Computed values

Q: What does r2SCAN give for the (01-15) surface of Nb3V2Mn7 (R3m)?
A: The surface energy per unit area is 2.42 J/m^2.

Q: What does GW (G₀W₀@r²SCAN) give for Mg5TeSe4 (I-4m2)?
A: The calculated band-gap energy is 3.72 eV.

Q: What does rev-vdW-DF2 give for ordered AlP₀.₅As₀.₅ (P-4m2)?
A: The cell volume per atom is 22.0 Å3/atom.

Q: What does r2SCAN give for Sr2BN2Cl (Pnma)?
A: The first moment of the normalized strontium partial phonon density of states is 128 cm⁻¹, the first moment of the normalized boron partial phonon density of states is 765 cm⁻¹, the first moment of the normalized nitrogen partial phonon density of states is 499 cm⁻¹ and the first moment of the normalized chlorine partial phonon density of states is 148 cm⁻¹.

Task: estimate the r²SCAN+rVV10 result for PdCoO₂(01-12) [R-3m] grown on ditungsten carbide (101) [Pbcn].
Answer: interfacial work of separation 3.22 J/m^2, minimum atom–atom distance between film and substrate 1.94 Å and Φ(PdCoO₂) − Φ(W₂C) 0.71 eV

Task: estimate the PBEsol result for Na2ZrSeO6 (R-3) (+2% biaxial strain in the (0001) plane, other dimensions held) (remark: doubtful: two programs disagree under PBEsol).
Answer: total energy per atom referenced to zero strain 8.887 meV atom⁻¹

Task: estimate the HSE06 + SOC result for silver scandium zirconium sulfide (Ag₂Sc₂ZrS₆) (P-31m).
Answer: Seebeck coefficient S (undoped, DOS scattering, 900 K) 109 μV K⁻¹

Q: What does r2SCAN give for a (103) slab of LaPd₂ZnAl intermetallic (P4/nmm)?
A: The surface energy per unit area is 1.14 J/m^2.